We ran MS-PBEl on MoRu3 (Pmm2) and found that its cell volume is 55.80 Å³ and its number of atoms in the cell is 4. When Cd2GaAl (C2/m) is calculated with DFT-PBEsol, the volume of the unit cell (8 atoms) is 154.5 Å³.